First-principles data

- Zn2MgS3 [#115]: r2SCAN+D3(BJ) cell volume V (Z = 2) 242.9 Å³, volume per atom 20.24 Å³
- GePb3C3Sn [#8]: DFT (LDA) cell volume V 306.2 Å³, number of atoms in the cell 16, volume per atom 19.14 Å³
- Zr2S3 [C2/m]: DFT (r2SCAN) cell volume V 410.2 Å³, number of formula units Z 4
- W4TaHf [#65]: hybrid DFT (HSE06) cell volume V 203.1 Å³, number of atoms in the cell 12
- HfSr2S4 [#61]: hybrid DFT (HSE06) cell volume V 728.3 Å³, number of formula units Z 4
- Hf2Y2N3 [#166]: DFT (r2SCAN) cell volume V (hexagonal axes) 314.4 Å³, number of formula units Z 3, volume per atom 14.97 Å³
- spinel manganese thiochromite: PBE+U cell volume V (Z = 8) 1084 Å³
- KCuTe [P63/mmc]: r2SCAN+rVV10 cell volume V (6 atoms) 167.8 Å³
- BGe2As [I-42d]: PET-MAD-S 1.6 (machine-learned potential) cell volume V (Z = 4) 285.2 Å³
- In2AlN2P [#44]: DFT (PBEsol) cell volume V 198.3 Å³, number of atoms in the cell 12, volume per atom 16.53 Å³
- SnAlBa6Sb [#174]: DFT (r2SCAN) cell volume V (Z = 1) 392.6 Å³, volume per atom 43.63 Å³
- V3MoO6 [R3]: DFT (r2SCAN) cell volume V (hexagonal axes, Z = 3) 308.4 Å³
- Zn8CuNi9RbTe2 [#119]: DFT (r2SCAN) cell volume V 620.3 Å³, number of formula units Z 2, volume per atom 14.77 Å³
- lead(II) oxide [#129]: rev-vdW-DF2 cell volume V (Z = 2) 75.34 Å³
- MnTi3Ta2 [#166]: DFT (r2SCAN) cell volume V (hexagonal axes, Z = 3) 287.5 Å³
- ordered InSe0.5S0.5 [#31]: r2SCAN+D3(BJ)-ATM cell volume V 204.1 Å³, number of atoms in the cell 8
- Ga2AgAsSe2 [#119]: DFT (r2SCAN) cell volume V 290.8 Å³, number of formula units Z 2
- Rh4Co5 [I4/mmm]: DFT (PBEsol) cell volume V (Z = 2) 214.7 Å³
- 1T-SnSe2 [P-3m1]: r2SCAN+D3(BJ) cell volume V (3 atoms) 78.86 Å³
- AgCaAs [#186]: SevenNet-l3i5 (machine-learned potential) cell volume V 135.6 Å³, number of formula units Z 2, volume per atom 22.60 Å³
- WHf3C4 [#221]: DFT (r2SCAN) cell volume V (Z = 1) 94.31 Å³
- Ga4InAs5 [#8]: DFT (r2SCAN) cell volume V 476.7 Å³, number of formula units Z 2
- VMgF5 [#15]: r2SCAN+U cell volume V (28 atoms) 343.0 Å³
- antifluorite magnesium silicide: DFT (PBE) cell volume V 257.3 Å³, number of atoms in the cell 12